Within DFT-r2SCAN, orthorhombic ZrTi (space group Pnma, no. 62) is found to have a formation energy relative to the convex hull of 55 meV per atom, a cohesive energy of 5.13 eV atom⁻¹, a DOS at EF of 0.94 per eV per atom, a Sommerfeld parameter γ from the bare DOS at EF of 4.42 mJ/(mol K²) and a theoretical density of 5.67 g/cc.

NbAgGa2 (space group P4/mmm) was studied in DFT-r2SCAN, where its formation energy relative to the convex hull equals 101 meV per atom, its cohesive energy equals 3.93 eV atom⁻¹, its DOS at EF equals 0.23 per eV per atom, its Sommerfeld parameter γ from the bare DOS at EF equals 2.12 mJ/(mol K²) and its theoretical density equals 8.74 g/cc.

Within DFT-r2SCAN, Sr3GdRhO6 (space group R-3c) is found to have a heat capacity at 50 K and constant volume of 42 J/(mol K), a heat capacity at 100 K and constant volume of 111 J/(mol K), a heat capacity at 200 K and constant volume of 194 J/(mol K), a heat capacity at 298 K and constant volume of 230 J/(mol K), a heat capacity at 600 K and constant volume of 262 J/(mol K) and a heat capacity at 1000 K and constant volume of 270 J/(mol K).

Within DFT-r2SCAN, CaCrNiAs2 (space group I-4m2) is found to have a formation energy relative to the convex hull of 38 meV per atom, a cohesive energy of 3.87 eV atom⁻¹, a DOS at EF of 0.25 per eV per atom, a Sommerfeld parameter γ from the bare DOS at EF of 2.95 mJ/(mol K²) and a theoretical density of 5.47 g/cc.

tetragonal BeCu2SiS4 (space group I-42m, no. 121) was studied in PET-OMAD-S (machine-learned potential), where its lowest ω_opt(Γ) (< 0 if imaginary) equals 114.2 1/cm, its directionally averaged linear coefficient of thermal expansion (CTE) at 300 K equals 6.527 ppm/K, its overall Grueneisen parameter (T = 300 K) equals 0.852, its constant-pressure heat capacity at 300 K equals 168.24 J/(mol K) and its S_298.15 equals 193.20 J/(mol K).

Within r2SCAN+rVV10, a-As37Sb22Te41 (at.%) (remark: a learned potential made the glass) is found to have a vibrational entropy at 300 K of 5.56 k_B per atom and a ZPE of 21.0 meV per atom.

Within DFT-r2SCAN, rhombohedral Mg2SSe (space group R-3m, no. 166) is found to have a S_298.15 of 114.36 J/(mol K).

Within DFT-r2SCAN, gamma-tellurium dioxide (TeO2) (space group P2_12_12_1, no. 19) is found to have a heat capacity at 50 K and constant volume of 13.8 J/(mol K), a heat capacity at 100 K and constant volume of 29.4 J/(mol K), a heat capacity at 200 K and constant volume of 48.6 J/(mol K), a heat capacity at 298 K and constant volume of 58.5 J/(mol K), a heat capacity at 600 K and constant volume of 69.6 J/(mol K) and a heat capacity at 1000 K and constant volume of 72.9 J/(mol K). When TeO2 (P41212) is measured, the heat capacity is 63.9 J/(mol K) (298 K).

orthorhombic MnIrO4 (space group Pnc2, no. 30) was studied in r2SCAN+U, where its formation energy relative to the convex hull equals 59 meV per atom, its DOS at EF equals 0.19 per eV per atom, its Sommerfeld parameter γ from the bare DOS at EF equals 2.76 mJ/(mol K²), its theoretical density equals 8.63 g/cc and its DFT+SOC formation energy equals -1.398 eV atom⁻¹.

orthorhombic BaCaCuGe3 (space group Fmmm, no. 69) was studied in DFT-r2SCAN, where its formation energy relative to the convex hull equals 43 meV per atom, its cohesive energy equals 3.83 eV atom⁻¹, its DOS at EF equals 0.19 per eV per atom, its Sommerfeld parameter γ from the bare DOS at EF equals 2.70 mJ/(mol K²) and its theoretical density equals 5.23 g/cc.

Within r2SCAN, harmonic, orthorhombic ScNbP (space group Pnma, no. 62) is found to have an upper bound over lower bound of the lowest forbidden phonon frequency range (DFT-r2SCAN, 1 if there is none) of 1.05, an E_ZPE (r2SCAN) of 44.8 meV per atom and a harmonic vibrational entropy at 298 K from r2SCAN of 72.0 J/(mol K).

Within DFT-PBEsol, CaLaS2 (space group P4/mmm) is found to have a S_298.15 of 121.96 J/(mol K).